Q: What does r²SCAN+rVV10 give for BGGSe (P1)?
A: The DOS-weighted average of E − E<sub>VBM</sub> over occupied Ge 4s states is -9.38 eV, the 4p orbital population per Ge atom (occupied states) is 2.3, the 4p orbital population per Se atom (occupied states) is 4.6 and the DOS-weighted average of E − E<sub>VBM</sub> over occupied Se 4p states is -2.09 eV.

Q: What does r²SCAN+rVV10 give for AgGaI4 (I-4)?
A: The DOS-weighted average of E − E<sub>VBM</sub> over occupied I 5p states is -1.76 eV.

Q: What does DFT (r2SCAN) give for CuAu-ordered CuInS2 (P-4m2)?
A: The DOS-weighted average of E − E<sub>VBM</sub> over occupied S 3p states is -4.09 eV.

Q: What does r²SCAN+rVV10 give for HfNaRbTe<sub>3</sub> (C2/c)?
A: The DOS-weighted average of E − E<sub>VBM</sub> over occupied Te 5p states is -1.95 eV.

Q: What does r²SCAN+rVV10 give for Ba<sub>2</sub>S<sub>2</sub>SiTe<sub>2</sub> (P2<sub>1</sub>/m)?
A: The DOS-weighted average of E − E<sub>VBM</sub> over occupied Te 5p states is -1.56 eV, the 3p orbital population per S atom (occupied states) is 5.0 and the DOS-weighted average of E − E<sub>VBM</sub> over occupied S 3p states is -2.61 eV.

Task: estimate the r²SCAN+rVV10 result for Br<sub>6</sub>InRb<sub>5</sub> (C2/m).
Answer: DOS-weighted average of E − E<sub>VBM</sub> over occupied Br 4p states -1.71 eV

Q: What does r²SCAN+rVV10 give for BaCuGdSe<sub>3</sub> (Cmcm)?
A: The DOS-weighted average of E − E<sub>VBM</sub> over occupied Cu 3d states is -1.80 eV, the 4p orbital population per Se atom (occupied states) is 5.0 and the DOS-weighted average of E − E<sub>VBM</sub> over occupied Se 4p states is -2.62 eV.

Q: What does r²SCAN+rVV10 give for Cu<sub>2</sub>PuRa<sub>2</sub>S<sub>5</sub> (C2/m)?
A: The DOS-weighted average of E − E<sub>VBM</sub> over occupied S 3p states is -2.99 eV.

Q: What does r²SCAN+rVV10 give for Cl<sub>5</sub>GdRb<sub>2</sub> (Pnma)?
A: The DOS-weighted average of E − E<sub>VBM</sub> over occupied Cl 3p states is -1.07 eV.

Q: What does DFT (r2SCAN) give for K<sub>2</sub>Ni<sub>2</sub>S<sub>4</sub>Zr (P-1)?
A: The DOS-weighted average of E − E<sub>VBM</sub> over occupied S 3p states is -4.08 eV.

Task: estimate the r²SCAN+rVV10 result for Cl₃ITh (C2/m, No. 12).
Answer: DOS-weighted average of E − E<sub>VBM</sub> over occupied Cl 3p states -2.28 eV

Q: What does DFT (r2SCAN) give for Ca<sub>2</sub>CuS<sub>5</sub>U (Cmc2<sub>1</sub>)?
A: The DOS-weighted average of E − E<sub>VBM</sub> over occupied S 3p states is -2.71 eV.

Q: What does r²SCAN+rVV10 give for Br<sub>4</sub>In<sub>2</sub>KTl (P2/m)?
A: The DOS-weighted average of E − E<sub>VBM</sub> over occupied In 5s states is -2.84 eV, the 5p orbital population per In atom (occupied states) is 0.8, the 4p orbital population per Br atom (occupied states) is 5.4 and the DOS-weighted average of E − E<sub>VBM</sub> over occupied Br 4p states is -2.77 eV.

Q: What does r²SCAN+rVV10 give for AgLaS<sub>2</sub>SrTe (Cmcm)?
A: The DOS-weighted average of E − E<sub>VBM</sub> over occupied Te 5s states is -10.72 eV, the 5p orbital population per Te atom (occupied states) is 4.9, the DOS-weighted average of E − E<sub>VBM</sub> over occupied Te 5p states is -2.09 eV, the 3p orbital population per S atom (occupied states) is 5.0 and the DOS-weighted average of E − E<sub>VBM</sub> over occupied S 3p states is -2.49 eV.

Task: estimate the r²SCAN+rVV10 result for GeRb<sub>4</sub>Se<sub>6</sub>Sn (P1).
Answer: DOS-weighted average of E − E<sub>VBM</sub> over occupied Ge 4s states -8.98 eV, 4p orbital population per Ge atom (occupied states) 2.3, 4p orbital population per Se atom (occupied states) 4.8 and DOS-weighted average of E − E<sub>VBM</sub> over occupied Se 4p states -1.25 eV

Task: estimate the r²SCAN+rVV10 result for Ba<sub>4</sub>GeP<sub>4</sub> (P-43n).
Answer: DOS-weighted average of E − E<sub>VBM</sub> over occupied P 3p states -1.27 eV